When In4N3P (Cm) is calculated with GGA-PBEsol, the lowest zone-center optical phonon frequency (negative if imaginary) is 53.95 1/cm, the directionally averaged linear coefficient of thermal expansion (CTE) at 300 K is 4.064 ×10⁻⁶ K⁻¹, the Grüneisen constant γ at 300 K is 0.658, the isobaric heat capacity Cp at T = 300 K is 166.56 J/(mol K) and the entropy at 298.15 K is 209.76 J/(mol K).
We ran GGA-PBEsol on ordered In₀.₂Al₀.₈P (I4̄, No. 82) and found that its lowest zone-center optical phonon frequency (negative if imaginary) is 106.2 1/cm, its directionally averaged linear coefficient of thermal expansion (CTE) at 300 K is 3.058 ×10⁻⁶ K⁻¹, its Grüneisen constant γ at 300 K is 0.463, its isobaric heat capacity Cp at T = 300 K is 42.14 J/(mol K) and its entropy at 298.15 K is 46.66 J/(mol K).
When Cu2InScO4 (C2/m) is calculated with GGA-PBEsol, the lowest zone-center optical phonon frequency (negative if imaginary) is 60.63 1/cm, the directionally averaged linear coefficient of thermal expansion (CTE) at 300 K is 2.354 ×10⁻⁶ K⁻¹, the Grüneisen constant γ at 300 K is 0.366, the isobaric heat capacity Cp at T = 300 K is 160.64 J/(mol K) and the entropy at 298.15 K is 193.52 J/(mol K).
We ran PET-OMAD-S (machine-learned potential) on KCu4S3 (P4/mmm) and found that its lowest zone-center optical phonon frequency (negative if imaginary) is 61.17 1/cm, its directionally averaged linear coefficient of thermal expansion (CTE) at 300 K is 28.20 ×10⁻⁶ K⁻¹, its Grüneisen constant γ at 300 K is 1.802, its isobaric heat capacity Cp at T = 300 K is 197.20 J/(mol K) and its entropy at 298.15 K is 311.44 J/(mol K).
We ran PET-OMAD-S (machine-learned potential) on CsLiSe (P4/nmm) and found that its lowest zone-center optical phonon frequency (negative if imaginary) is 59.99 1/cm, its directionally averaged linear coefficient of thermal expansion (CTE) at 300 K is 28.31 ×10⁻⁶ K⁻¹, its α⊥c(300 K) is 32.26 ×10⁻⁶ K⁻¹, its c-axis coefficient of thermal expansion (CTE) at 300 K is 20.40 ×10⁻⁶ K⁻¹, its Grüneisen constant γ at 300 K is 1.228 and its isobaric heat capacity Cp at T = 300 K is 72.69 J/(mol K).
When C₃Si₂Ta (P3m1, No. 156) is calculated with r2SCAN meta-GGA, the lowest zone-center optical phonon frequency (negative if imaginary) is 98.83 1/cm, the directionally averaged linear coefficient of thermal expansion (CTE) at 300 K is 2.391 ×10⁻⁶ K⁻¹, the Grüneisen constant γ at 300 K is 0.679, the isobaric heat capacity Cp at T = 300 K is 96.30 J/(mol K) and the entropy at 298.15 K is 83.58 J/(mol K).
We ran r2SCAN meta-GGA on C₃N₆Y₂ (C2/m, No. 12) and found that its lowest zone-center optical phonon frequency (negative if imaginary) is 111.2 1/cm, its directionally averaged linear coefficient of thermal expansion (CTE) at 300 K is 7.944 ×10⁻⁶ K⁻¹, its Grüneisen constant γ at 300 K is 1.093, its isobaric heat capacity Cp at T = 300 K is 180.1 J/(mol K) and its entropy at 298.15 K is 181.5 J/(mol K).
When Al₂BSb₃ (I4̄m2, No. 119) is calculated with GGA-PBEsol, the lowest zone-center optical phonon frequency (negative if imaginary) is 53.18 1/cm, the directionally averaged linear coefficient of thermal expansion (CTE) at 300 K is 4.656 ×10⁻⁶ K⁻¹, the Grüneisen constant γ at 300 K is 0.622, the isobaric heat capacity Cp at T = 300 K is 132.00 J/(mol K) and the entropy at 298.15 K is 180.48 J/(mol K).
When LaPtSb (lanthanum platinum antimonide) (F4̄3m, No. 216) is calculated with r2SCAN meta-GGA, the lowest zone-center optical phonon frequency (negative if imaginary) is 79.25 1/cm, the directionally averaged linear coefficient of thermal expansion (CTE) at 300 K is 14.25 ×10⁻⁶ K⁻¹, the Grüneisen constant γ at 300 K is 2.591, the isobaric heat capacity Cp at T = 300 K is 75.60 J/(mol K) and the entropy at 298.15 K is 138.60 J/(mol K).
We ran PET-OMAD-S (machine-learned potential) on intermetallic PtNiAl₂ (Fm3̄m, No. 225) and found that its lowest zone-center optical phonon frequency (negative if imaginary) is 120.5 1/cm, its directionally averaged linear coefficient of thermal expansion (CTE) at 300 K is 13.05 ×10⁻⁶ K⁻¹, its Grüneisen constant γ at 300 K is 2.338, its isobaric heat capacity Cp at T = 300 K is 93.60 J/(mol K) and its entropy at 298.15 K is 126.32 J/(mol K).
When intermetallic ScPdNiGa (F4̄3m, No. 216) is calculated with GGA-PBEsol, the lowest zone-center optical phonon frequency (negative if imaginary) is 110.7 1/cm, the directionally averaged linear coefficient of thermal expansion (CTE) at 300 K is 15.04 ×10⁻⁶ K⁻¹, the Grüneisen constant γ at 300 K is 2.395, the isobaric heat capacity Cp at T = 300 K is 99.48 J/(mol K) and the entropy at 298.15 K is 145.68 J/(mol K).
When In₂O₇Si₂ (C2/m, No. 12) is calculated with GGA-PBEsol, the lowest zone-center optical phonon frequency (negative if imaginary) is 106.9 1/cm, the directionally averaged linear coefficient of thermal expansion (CTE) at 300 K is 2.201 ×10⁻⁶ K⁻¹, the Grüneisen constant γ at 300 K is 0.444, the isobaric heat capacity Cp at T = 300 K is 189.5 J/(mol K) and the entropy at 298.15 K is 189.5 J/(mol K).
When stannite CdCu₂SiTe₄ (I4̄2m, No. 121) is calculated with PET-OMAD-S (machine-learned potential), the lowest zone-center optical phonon frequency (negative if imaginary) is 40.65 1/cm, the directionally averaged linear coefficient of thermal expansion (CTE) at 300 K is 8.457 ×10⁻⁶ K⁻¹, the Grüneisen constant γ at 300 K is 0.939, the isobaric heat capacity Cp at T = 300 K is 191.36 J/(mol K) and the entropy at 298.15 K is 328.96 J/(mol K).
When Nb3W5 (Im-3m) is calculated with PET-OMAD-S (machine-learned potential), the lowest zone-center optical phonon frequency (negative if imaginary) is 136.5 1/cm, the directionally averaged linear coefficient of thermal expansion (CTE) at 300 K is 5.489 ×10⁻⁶ K⁻¹, the Grüneisen constant γ at 300 K is 1.632, the isobaric heat capacity Cp at T = 300 K is 190.32 J/(mol K) and the entropy at 298.15 K is 262.64 J/(mol K).
We ran r2SCAN meta-GGA on WMo₂Si₆ (tungsten molybdenum silicide) (C222, No. 21) and found that its lowest zone-center optical phonon frequency (negative if imaginary) is 176.0 1/cm, its directionally averaged linear coefficient of thermal expansion (CTE) at 300 K is 6.868 ×10⁻⁶ K⁻¹, its Grüneisen constant γ at 300 K is 1.777, its isobaric heat capacity Cp at T = 300 K is 192.15 J/(mol K) and its entropy at 298.15 K is 182.88 J/(mol K).
When Ga2AlSbAs2 (Cm) is calculated with r2SCAN meta-GGA, the lowest zone-center optical phonon frequency (negative if imaginary) is 69.94 1/cm, the directionally averaged linear coefficient of thermal expansion (CTE) at 300 K is 5.432 ×10⁻⁶ K⁻¹, the Grüneisen constant γ at 300 K is 0.701, the isobaric heat capacity Cp at T = 300 K is 138.54 J/(mol K) and the entropy at 298.15 K is 195.30 J/(mol K).
We ran GGA-PBEsol on N₂OZr₂ (I4/mmm, No. 139) and found that its lowest zone-center optical phonon frequency (negative if imaginary) is 164.2 1/cm, its Grüneisen constant γ at 300 K is 0.126, its isobaric heat capacity Cp at T = 300 K is 93.30 J/(mol K) and its entropy at 298.15 K is 94.45 J/(mol K).
When intermetallic Sc₃Zr (P4/mmm, No. 123) is calculated with PET-OMAD-S (machine-learned potential), the lowest zone-center optical phonon frequency (negative if imaginary) is 108.9 1/cm, the directionally averaged linear coefficient of thermal expansion (CTE) at 300 K is 17.59 ×10⁻⁶ K⁻¹, the Grüneisen constant γ at 300 K is 1.758, the isobaric heat capacity Cp at T = 300 K is 98.52 J/(mol K) and the entropy at 298.15 K is 146.24 J/(mol K).
We ran GGA-PBEsol on NiAlP (nickel aluminum phosphide) (F4̄3m, No. 216) and found that its lowest zone-center optical phonon frequency (negative if imaginary) is 260.0 1/cm, its directionally averaged linear coefficient of thermal expansion (CTE) at 300 K is 10.98 ×10⁻⁶ K⁻¹, its Grüneisen constant γ at 300 K is 1.780, its isobaric heat capacity Cp at T = 300 K is 66.84 J/(mol K) and its entropy at 298.15 K is 70.17 J/(mol K).
In experiments on BaSi2 (Pnma) at ambient pressure, the linear thermal expansion coefficient is 8.2 10⁻⁶/K (293 to 923 K). We ran r2SCAN meta-GGA on trigonal BaSi₂ (P3̄m1, No. 164) (external pressure of 2 GPa) and found that its lowest zone-center optical phonon frequency (negative if imaginary) is 146.6 1/cm, its directionally averaged linear coefficient of thermal expansion (CTE) at 300 K is 8.698 ×10⁻⁶ K⁻¹, its α⊥c(300 K) is 8.648 ×10⁻⁶ K⁻¹, its c-axis coefficient of thermal expansion (CTE) at 300 K is 8.798 ×10⁻⁶ K⁻¹, its Grüneisen constant γ at 300 K is 1.071 and its isobaric heat capacity Cp at T = 300 K is 68.88 J/(mol K).
When intermetallic Mn₃Co (Pm3̄m, No. 221) is calculated with PET-OMAD-S (machine-learned potential), the lowest zone-center optical phonon frequency (negative if imaginary) is 131.7 1/cm, the directionally averaged linear coefficient of thermal expansion (CTE) at 300 K is 11.37 ×10⁻⁶ K⁻¹, the Grüneisen constant γ at 300 K is 2.580, the isobaric heat capacity Cp at T = 300 K is 93.56 J/(mol K) and the entropy at 298.15 K is 104.56 J/(mol K).
We ran GGA-PBEsol on GaAl2P3 (C2221) and found that its lowest zone-center optical phonon frequency (negative if imaginary) is 96.50 1/cm, its directionally averaged linear coefficient of thermal expansion (CTE) at 300 K is 3.462 ×10⁻⁶ K⁻¹, its Grüneisen constant γ at 300 K is 0.523, its isobaric heat capacity Cp at T = 300 K is 126.36 J/(mol K) and its entropy at 298.15 K is 137.28 J/(mol K).
We ran GGA-PBEsol on Ru2PtAg (Pmmm) and found that its lowest zone-center optical phonon frequency (negative if imaginary) is 108.2 1/cm, its directionally averaged linear coefficient of thermal expansion (CTE) at 300 K is 9.118 ×10⁻⁶ K⁻¹, its Grüneisen constant γ at 300 K is 2.269, its isobaric heat capacity Cp at T = 300 K is 100.40 J/(mol K) and its entropy at 298.15 K is 142.32 J/(mol K).
When ordered AlAs₀.₂₅Sb₀.₇₅ (P4̄m2, No. 115) is calculated with r2SCAN meta-GGA, the lowest zone-center optical phonon frequency (negative if imaginary) is 63.34 1/cm, the directionally averaged linear coefficient of thermal expansion (CTE) at 300 K is 4.682 ×10⁻⁶ K⁻¹, the Grüneisen constant γ at 300 K is 0.623, the isobaric heat capacity Cp at T = 300 K is 45.26 J/(mol K) and the entropy at 298.15 K is 61.74 J/(mol K).
We ran GGA-PBEsol on MgRh2In (Fm-3m) and found that its lowest zone-center optical phonon frequency (negative if imaginary) is 166.2 1/cm, its directionally averaged linear coefficient of thermal expansion (CTE) at 300 K is 10.11 ×10⁻⁶ K⁻¹, its Grüneisen constant γ at 300 K is 1.882, its isobaric heat capacity Cp at T = 300 K is 95.52 J/(mol K) and its entropy at 298.15 K is 126.28 J/(mol K).
When BaSO3 (P21/m) is calculated with GGA-PBEsol, the lowest zone-center optical phonon frequency (negative if imaginary) is 76.88 1/cm, the directionally averaged linear coefficient of thermal expansion (CTE) at 300 K is 19.71 ×10⁻⁶ K⁻¹, the Grüneisen constant γ at 300 K is 1.606, the isobaric heat capacity Cp at T = 300 K is 96.15 J/(mol K) and the entropy at 298.15 K is 121.35 J/(mol K).
When PtIrSi (F-43m) is calculated with DFT-LDA, the lowest zone-center optical phonon frequency (negative if imaginary) is 189.5 1/cm, the directionally averaged linear coefficient of thermal expansion (CTE) at 300 K is 6.128 ×10⁻⁶ K⁻¹, the Grüneisen constant γ at 300 K is 1.952, the isobaric heat capacity Cp at T = 300 K is 68.34 J/(mol K) and the entropy at 298.15 K is 87.72 J/(mol K).
We ran r2SCAN meta-GGA on Ca2AgSi (Fm-3m) and found that its lowest zone-center optical phonon frequency (negative if imaginary) is 78.22 1/cm, its directionally averaged linear coefficient of thermal expansion (CTE) at 300 K is 16.82 ×10⁻⁶ K⁻¹, its Grüneisen constant γ at 300 K is 1.470, its isobaric heat capacity Cp at T = 300 K is 98.36 J/(mol K) and its entropy at 298.15 K is 156.40 J/(mol K).
When GeSi₅ (P3m1, No. 156) is calculated with GGA-PBEsol, the lowest zone-center optical phonon frequency (negative if imaginary) is 84.18 1/cm, the directionally averaged linear coefficient of thermal expansion (CTE) at 300 K is 2.734 ×10⁻⁶ K⁻¹, the α⊥c(300 K) is 2.602 ×10⁻⁶ K⁻¹, the c-axis coefficient of thermal expansion (CTE) at 300 K is 2.997 ×10⁻⁶ K⁻¹, the Grüneisen constant γ at 300 K is 0.441 and the isobaric heat capacity Cp at T = 300 K is 123.12 J/(mol K).
We ran PET-OMAD-S (machine-learned potential) on AsCdSbSn (I2₁2₁2₁, No. 24) and found that its lowest zone-center optical phonon frequency (negative if imaginary) is 40.59 1/cm, its directionally averaged linear coefficient of thermal expansion (CTE) at 300 K is 2.076 ×10⁻⁶ K⁻¹, its Grüneisen constant γ at 300 K is 0.222, its isobaric heat capacity Cp at T = 300 K is 96.20 J/(mol K) and its entropy at 298.15 K is 170.80 J/(mol K).
When ordered Ga₀.₅Al₀.₅Sb (I4̄2d, No. 122) is calculated with r2SCAN meta-GGA, the lowest zone-center optical phonon frequency (negative if imaginary) is 64.35 1/cm and the isobaric heat capacity Cp at T = 300 K is 46.60 J/(mol K).
We ran r2SCAN meta-GGA on Sr₃MgO (strontium magnesium oxide) (Pm3̄m, No. 221) and found that its lowest zone-center optical phonon frequency (negative if imaginary) is 90.64 1/cm, its directionally averaged linear coefficient of thermal expansion (CTE) at 300 K is 22.69 ×10⁻⁶ K⁻¹, its Grüneisen constant γ at 300 K is 1.722, its isobaric heat capacity Cp at T = 300 K is 126.55 J/(mol K) and its entropy at 298.15 K is 200.15 J/(mol K).